ordered Mg0.2Cd0.8Te (I-4m2) / G0W0@r2SCAN (with r2SCAN's spin-orbit coupling added) / calculated direct bandgap E_g,dir (G0W0 with SOC): 1.87 eV / calculated offset of the smallest direct gap above the band gap in G0W0 with SOC: 0.00 eV
Cu2ZnGeTeS3 (Cm) / r2SCAN meta-GGA (remark: signs depend on the cell's orientation) / piezoelectric coefficient d31: -0.7 pC/N / piezoelectric coefficient d32: -0.2 pC/N / piezoelectric coefficient d33: 1.3 pC/N / piezoelectric coefficient d35: 0.2 pC/N
HfZrTiPd4As4 (Pm), free carriers (electrons) / HSE06 with spin–orbit coupling / peak τ-scaled power factor σS²/τ at 300 K: 2.0 ×10¹⁰ W/(m K² s) / peak τ-scaled power factor σS²/τ at 600 K: 4.1 ×10¹⁰ W/(m K² s) / peak τ-scaled power factor σS²/τ at 900 K: 3.9 ×10¹⁰ W/(m K² s)
Mn4O7 (P-1) / r2SCAN+U / atomic volume: 10.0 Å³/atom
Pd4Pt5Cu2 (C2/m) / r2SCAN meta-GGA / free-carrier plasma frequency: 3.65 eV / r.m.s. Fermi speed: 2.51 ×10⁵ m/s / λ × ρ_0: 11.0 ×10⁻¹⁶ Ω m² / lowest Drude plasma frequency: 3.35 eV / maximum plasma frequency: 4.05 eV / product of resistivity and electron mean free path along the most favourable axis: 9.46 ×10⁻¹⁶ Ω m²
Ba3ScTa2O9 (P-3m1) / r2SCAN meta-GGA (remark: metallic, and in good metals electrons carry most of the heat) / Pugh ratio (K/G): 1.71 / longitudinal acoustic velocity: 6.28 km/s / shear wave velocity: 3.60 km/s / Debye velocity: 3.99 km/s / Debye temperature θ_D: 495 K / amorphous limit of the lattice thermal conductivity: 1.3 W/(m·K)
Mg2Au8Ga (Immm) / r2SCAN meta-GGA / density of states at the Fermi energy: 0.26 per eV per atom
SiSe2 (P21/c) / r2SCAN meta-GGA / calculated largest gap near E_F: 2.684 eV / calculated highest occupied to lowest unoccupied eigenvalue gap: 2.684 eV; vs expt.: SiSe2 (phase not stated): band gap 2.4 eV
Cd2Ga3CrO8 (R-3m) / r2SCAN+U shifted to the HSE06 gap / n_⊥c (λ = 589 nm): 2.00 / c-axis refractive index at 589 nm: 2.04
Zr3Pd4Bi4 (I-42m) / HSE06 with spin–orbit coupling / intrinsic thermopower at 300 K: -320 μV K⁻¹ / intrinsic thermopower at 600 K: -155 μV K⁻¹ / intrinsic thermopower at 900 K: -126 μV K⁻¹
fluorite-type CoF2, (331) surface, terminated by half a plane of F, with half a plane of Co, half a plane of F and F beneath / r2SCAN+U / specific surface energy: 0.67 J m⁻²
Mg5CuIn (P4/mmm) / MACE-MPA-0 (machine-learned potential) / isotropic shear modulus μ (Hill approximation): 20.97 GPa / VRH Young's modulus: 53.47 GPa / elastic stiffness c11: 66.46 GPa / elastic stiffness c12: 24.53 GPa / elastic stiffness c13: 30.06 GPa / elastic stiffness c33: 54.60 GPa
PdNiSi2 (Pmm2) / HSEsol / DOS within ~0.2 eV of E_F: 0.210 states/eV per atom / mean magnitude of the group velocity on the Fermi surface: 7.944 10⁵ m/s
Ba2AgAuAs2 (P-6m2) / DFT (PBEsol) / atomic volume: 26.6 Å³/atom
amorphous ZrO2, Ta on Zr's site, mean over sites / r2SCAN meta-GGA (remark: the same calculation in HSE06 failed its lab check; a learned potential made the glass) / (+/0) CTL above the VBM: 3.56 eV / (0/-) CTL above the VBM: 3.81 eV / (+/-) CTL above the VBM: 3.69 eV
NdFe2Al (Pmma) / r2SCAN+DMFT at 600 K with a fixed double counting, paramagnetic (remark: 4f levels left out; 4f moments left out) / DMFT gap in the paramagnetic phase: 0.0 eV / largest instantaneous local magnetic moment along one axis from DMFT: 2.23 μ_B / largest dynamically screened local magnetic moment along a single axis in the paramagnetic phase (DMFT): 1.56 μ_B
CaAuGa (P-6m2) / r2SCAN meta-GGA / bulk modulus K: 63 GPa
V4CrRu3 (Pmmm) / r2SCAN meta-GGA / reflectivity for light of wavelength 450 nm: 63 % / reflectivity for light of wavelength 550 nm: 62 % / reflectivity for light of wavelength 633 nm: 59 % / reflectivity for light of wavelength 650 nm: 58 %
TaRh2 (Pnma) / r2SCAN meta-GGA / density of states at the Fermi energy: 0.43 per eV per atom
amorphous La41Zr30Ta29 oxide / r2SCAN+rVV10 (remark: a learned potential made the glass) / ion-clamped dielectric constant: 4.38 / ε(0): 24.3
TiNbFe (Imma) / HISS / DOS within ~0.2 eV of E_F: 0.596 states/eV per atom
Sc2GaN (R-3m) / r2SCAN meta-GGA / resistivity at 300 K with current parallel to a: 27 uOhm cm / resistivity ρ_c at T = 300 K: 45 uOhm cm
C12H14CuN4O4 (P21) / HSE06 hybrid DFT / largest unsigned sphere-projected magnetic moment among copper sites: 0.72 μ_B
CsOsWO6 (Imma) / r2SCAN meta-GGA / Néel point: 117 K / mean-field estimate of the ordering temperature: 340 K / Weiss constant θ: -317 K / width of the magnon spectrum: 71 meV / highest magnon speed: 41 km/s / slowest spin-wave velocity v_sw: 9.8 km/s